First-principles data

Crystal & Symmetry & System & Method & Remark & Work function [eV] \\
\hline
hexagonal iron germanide (10-11) surface & P6/mmm, No. 191 & top layer Ge, then FeGe & r²SCAN & - & 4.7 \\
Zr2Co2Sn (100) surface & Cmmm, No. 65 & 7.8 Å film & r²SCAN & - & 3.9 \\
molybdenum pentoxide (110) surface & I-4, No. 82 & - & r²SCAN & - & 5.1 \\
Sc4CoPd2Zn (10-10) surface & R-3m, No. 166 & 5.3 Å film & mBEEF & - & 3.4 \\
NbMo4 & C2/m & (100) surface, ending in Mo over Mo, Mo and Mo & r²SCAN & - & 4.0 \\
Pt2HfSi (001) surface & Cmcm, No. 63 & top layer Pt, then Pt & r²SCAN & - & 4.7 \\
Tc2P3 (100) surface & C2/m, No. 12 & top layer P, then P and P & r²SCAN & - & 5.2 \\
W3Si4 (112) surface & I4/mmm, No. 139 & - & r²SCAN & - & 4.2 \\
CaAuAs & - & (11-20)-cut slab, about 11 Å thick (on the ordered crystal's own axes), with P for the outermost As & rev-vdW-DF2 & - & 4.1 \\
cubic LaMn7O12 (110) surface & - & top layer 2 O, then Mn4O2 & r²SCAN & - & 5.3 \\
Mg2AlB4O (01-18) surface & P-3m1, No. 164 & - & r²SCAN & - & 3.3 \\
HfPt3 (102) surface & Pmmn, No. 59 & - & r²SCAN & - & 4.8 \\
Pt3In2 & P63/mmc & (10-11) surface & r²SCAN & - & 4.6 \\
HfPd (110) surface & Pm-3m, No. 221 & - & r²SCAN & - & 4.0 \\
Ti4GaC2 & Cmcm & (010) surface, ending in 2 Ti over Ti & r²SCAN & - & 3.6 \\
HfCu4Si2 (211) surface & P42/mnm, No. 136 & - & r²SCAN & - & 4.6 \\
Au2Cu8Si (100) surface & C2/m, No. 12 & 12.7 Å film & r²SCAN+SOC & - & 4.7 \\
La21Mn8Sn7C12 (111) surface & Fm-3m, No. 225 & top layer Mn, then 3 C & r²SCAN & - & 2.9 \\
Sr4GaSb (100) surface & Pnma, No. 62 & - & r²SCAN+rVV10 & - & 2.2 \\
In2AlF6 (010) surface & C2/m, No. 12 & 3.6 Å film & HSE & doubtful & 5.6 \\
BiSbSeTe2 & - & bromine-for-tellurium substitution (Br_Te) (next to 3 Bi) in a sheet, 12.5% Br & HSE & doubtful & 4.2 \\
Hf2MnAl3 (02-21) surface & R-3m, No. 166 & - & r²SCAN & - & 3.9 \\
SrMnPdAs2 (100) surface & I-4m2, No. 119 & 6.2 Å film & GGA-PBEsol & - & 3.9 \\
ZrPd2Ag (110) surface & P4/mmm, No. 123 & 4.8 Å film & HSE & doubtful & 4.1 \\